Simulation summary

Calculations on SrPtCd in Pnma with r²SCAN yield a platinum 5d occupation number per atom of 9.5, a band center ε_5d − EF of occupied Pt states of -2.74 eV, a cadmium 4d occupation number per atom of 10 and a band center ε_4d − EF of occupied Cd states of -9.02 eV.
Calculations on Ba2CuReO6 in R-3m with r²SCAN yield an oxygen 2p occupation number per atom of 5.0 and a barycentre of the filled part of the O 2p band referenced to the valence band edge Ev of -4.01 eV.
With r2SCAN+U, we obtain for CsFe(SeO4)2 in P-3m1 an oxygen 2p occupation number per atom of 5.0 and a barycentre of the filled part of the O 2p band referenced to the valence band edge Ev of -2.18 eV.
Calculations on Ag2CuPdCl6 in P1 with r2SCAN+U+rVV10 yield a chlorine 3p occupation number per atom of 5.5 and a barycentre of the filled part of the Cl 3p band referenced to the valence band edge Ev of -3.15 eV.
Calculations on CrFeAl12 in Amm2 with r²SCAN yield a chromium 3d occupation number per atom of 5.7, a band center ε_3d − EF of occupied Cr states of -1.63 eV, an iron 3d occupation number per atom of 7.2, a band center ε_3d − EF of occupied Fe states of -1.81 eV, an aluminum 3p occupation number per atom of 2.1 and a band center ε_3p − EF of occupied Al states of -4.23 eV.
With r²SCAN, we obtain for Zr6GeAs3P2 in C2/m a zirconium 4d occupation number per atom of 3.1, a band center ε_4d − EF of occupied Zr states of -3.21 eV, a germanium 4s occupation number per atom of 1.4, a band center ε_4s − EF of occupied Ge states of -9.16 eV, a germanium 4p occupation number per atom of 3.1 and a band center ε_4p − EF of occupied Ge states of -2.82 eV.
Calculations on Sr3Au11 in Immm with r²SCAN yield a gold 5d occupation number per atom of 9.8 and a band center ε_5d − EF of occupied Au states of -4.20 eV.
Calculations on Mg4RhPdGe2 in P-6m2 with r²SCAN yield a germanium 4p occupation number per atom of 3.6 and a band center ε_4p − EF of occupied Ge states of -3.37 eV.
With r²SCAN, we obtain for Co2Ni5Pd in Pbam a cobalt 3d occupation number per atom of 7.7, a band center ε_3d − EF of occupied Co states of -3.14 eV, a nickel 3d occupation number per atom of 8.8, a band center ε_3d − EF of occupied Ni states of -2.33 eV, a palladium 4d occupation number per atom of 9.3 and a band center ε_4d − EF of occupied Pd states of -3.90 eV.
With r²SCAN, we obtain for MoMnIr2 in P4/mmm a molybdenum 4d occupation number per atom of 5.2, a band center ε_4d − EF of occupied Mo states of -3.32 eV, a manganese 3d occupation number per atom of 5.7, a band center ε_3d − EF of occupied Mn states of -2.71 eV, an iridium 5d occupation number per atom of 7.9 and a band center ε_5d − EF of occupied Ir states of -3.65 eV.
With r2SCAN+rVV10, we obtain for C8H12Br2N5ORe in P-1 a rhenium 5d occupation number per atom of 5.2, a barycentre of the filled part of the Re 5d band referenced to the valence band edge Ev of -3.19 eV, a carbon 2p occupation number per atom of 2.7, a barycentre of the filled part of the C 2p band referenced to the valence band edge Ev of -6.61 eV, an oxygen 2p occupation number per atom of 4.1 and a barycentre of the filled part of the O 2p band referenced to the valence band edge Ev of -6.17 eV.
Calculations on ZrVSe4 in C2/m with r2SCAN+rVV10 yield a zirconium 4d occupation number per atom of 2.8, a vanadium 3d occupation number per atom of 3.7, a band center ε_3d − EF of occupied V states of -2.08 eV, a selenium 4p occupation number per atom of 4.4 and a band center ε_4p − EF of occupied Se states of -2.67 eV.
Calculations on C10H9N3O4 in P-1 with r2SCAN+rVV10 yield a nitrogen 2p occupation number per atom of 2.8 and a barycentre of the filled part of the N 2p band referenced to the valence band edge Ev of -5.80 eV.
Calculations on Ba2YTiO6 in Fm-3m with r²SCAN yield an oxygen 2p occupation number per atom of 5.0 and a band center ε_2p − EF of occupied O states of -1.61 eV.
Calculations on Ca2Zn2Si3 in Cmcm with r²SCAN yield a zinc 3d occupation number per atom of 10, a band center ε_3d − EF of occupied Zn states of -8.35 eV, a silicon 3p occupation number per atom of 3.8 and a band center ε_3p − EF of occupied Si states of -3.52 eV.
Calculations on Sc2Ir5ZnSi2 in P4/mbm with r²SCAN yield a scandium 3d occupation number per atom of 1.8, a band center ε_3d − EF of occupied Sc states of -2.92 eV, an iridium 5d occupation number per atom of 8.2, a band center ε_5d − EF of occupied Ir states of -3.23 eV, a zinc 3d occupation number per atom of 9.9 and a band center ε_3d − EF of occupied Zn states of -7.21 eV.
Calculations on Y5P4Se in Immm with r²SCAN yield an yttrium 4d occupation number per atom of 2.0, a phosphorus 3p occupation number per atom of 4.0, a band center ε_3p − EF of occupied P states of -2.94 eV, a selenium 4p occupation number per atom of 4.7 and a band center ε_4p − EF of occupied Se states of -4.65 eV.
With r²SCAN, we obtain for La2Ir4AuGe3 in P-4m2 a lanthanum 5d occupation number per atom of 2.1, a band center ε_5d − EF of occupied La states of -3.02 eV, a lanthanum 4f occupation number per atom of 0.2, a band center ε_4f − EF of occupied La states of -2.01 eV, an iridium 5d occupation number per atom of 8.1 and a band center ε_5d − EF of occupied Ir states of -2.84 eV.
With r²SCAN, we obtain for NaRaSc(BO3)2 in R-3 a scandium 3d occupation number per atom of 1.2, a barycentre of the filled part of the Sc 3d band referenced to the valence band edge Ev of -3.38 eV, a boron 2p occupation number per atom of 1.1, a barycentre of the filled part of the B 2p band referenced to the valence band edge Ev of -4.37 eV, an oxygen 2p occupation number per atom of 5.1 and a barycentre of the filled part of the O 2p band referenced to the valence band edge Ev of -2.72 eV.
Calculations on Sr5Pd2Sn in I4/mcm with r²SCAN yield a palladium 4d occupation number per atom of 9.7, a band center ε_4d − EF of occupied Pd states of -2.83 eV, a tin 5s occupation number per atom of 1.8, a band center ε_5s − EF of occupied Sn states of -7.04 eV, a tin 5p occupation number per atom of 4.3 and a band center ε_5p − EF of occupied Sn states of -1.52 eV.
Calculations on Sc6PTe3Se2 in C2/m with r²SCAN yield a scandium 3d occupation number per atom of 1.9, a band center ε_3d − EF of occupied Sc states of -2.78 eV, a phosphorus 3p occupation number per atom of 4.0, a band center ε_3p − EF of occupied P states of -3.84 eV, a tellurium 5s occupation number per atom of 1.7 and a band center ε_5s − EF of occupied Te states of -12.39 eV.
With r²SCAN, we obtain for Pd2Ag6Au3 in P-1 a palladium 4d occupation number per atom of 9.5, a band center ε_4d − EF of occupied Pd states of -2.17 eV, a silver 4d occupation number per atom of 9.9, a band center ε_4d − EF of occupied Ag states of -4.63 eV, a gold 5d occupation number per atom of 9.8 and a band center ε_5d − EF of occupied Au states of -4.28 eV.
With r²SCAN, we obtain for AmPd2Au3 in P6/mmm an americium 6d occupation number per atom of 1.7, a band center ε_6d − EF of occupied Am states of -3.49 eV, an americium 5f occupation number per atom of 6.8, a band center ε_5f − EF of occupied Am states of -0.35 eV, a palladium 4d occupation number per atom of 9.4 and a band center ε_4d − EF of occupied Pd states of -2.37 eV.
Calculations on TaVB4 in P6/mmm with r²SCAN yield a tantalum 5d occupation number per atom of 3.9, a band center ε_5d − EF of occupied Ta states of -5.02 eV, a vanadium 3d occupation number per atom of 3.9, a band center ε_3d − EF of occupied V states of -3.26 eV, a boron 2p occupation number per atom of 2.6 and a band center ε_2p − EF of occupied B states of -6.46 eV.
With r2SCAN+rVV10, we obtain for Cs3TeO4Cl in P-43m a chlorine 3p occupation number per atom of 5.8, a barycentre of the filled part of the Cl 3p band referenced to the valence band edge Ev of -0.72 eV, an oxygen 2p occupation number per atom of 5.0 and a barycentre of the filled part of the O 2p band referenced to the valence band edge Ev of -1.08 eV.
Calculations on ScAg4 in I4/m with r²SCAN yield a scandium 3d occupation number per atom of 1.9, a band center ε_3d − EF of occupied Sc states of -2.08 eV, a silver 4d occupation number per atom of 9.8 and a band center ε_4d − EF of occupied Ag states of -5.07 eV.
Calculations on GdCoB4 in Pbam with r²SCAN yield a boron 2p occupation number per atom of 2.5 and a band center ε_2p − EF of occupied B states of -4.43 eV.
Calculations on Sc7Au2Te2 in Imm2 with r²SCAN yield a scandium 3d occupation number per atom of 1.9, a band center ε_3d − EF of occupied Sc states of -1.69 eV, a gold 5d occupation number per atom of 9.5, a band center ε_5d − EF of occupied Au states of -5.48 eV, a tellurium 5s occupation number per atom of 1.7 and a band center ε_5s − EF of occupied Te states of -12.71 eV.
With r2SCAN+U, we obtain for V(OH)3 in P-1 a vanadium 3d occupation number per atom of 3.1, a barycentre of the filled part of the V 3d band referenced to the valence band edge Ev of -2.26 eV, an oxygen 2p occupation number per atom of 5.0, a barycentre of the filled part of the O 2p band referenced to the valence band edge Ev of -4.90 eV, a hydrogen 1s occupation number per atom of 0.3 and a barycentre of the filled part of the H 1s band referenced to the valence band edge Ev of -7.48 eV.
With r²SCAN, we obtain for Y4CTeSe2 in P2/m an yttrium 4d occupation number per atom of 2.0, a carbon 2p occupation number per atom of 3.4, a band center ε_2p − EF of occupied C states of -2.24 eV, a tellurium 5s occupation number per atom of 1.6, a band center ε_5s − EF of occupied Te states of -12.69 eV and a tellurium 5p occupation number per atom of 4.5.
With r²SCAN, we obtain for RhPdGe2 in Pmn21 a rhodium 4d occupation number per atom of 8.4, a band center ε_4d − EF of occupied Rh states of -2.88 eV, a palladium 4d occupation number per atom of 9.2, a band center ε_4d − EF of occupied Pd states of -4.03 eV, a germanium 4s occupation number per atom of 1.4 and a band center ε_4s − EF of occupied Ge states of -9.07 eV.
Calculations on Ba2Pt2Sb in C2/c with r2SCAN+rVV10 yield a barium 5p occupation number per atom of 6.0, a band center ε_5p − EF of occupied Ba states of -13.63 eV, a platinum 5d occupation number per atom of 9.3, a band center ε_5d − EF of occupied Pt states of -2.90 eV, an antimony 5s occupation number per atom of 1.8 and a band center ε_5s − EF of occupied Sb states of -9.52 eV.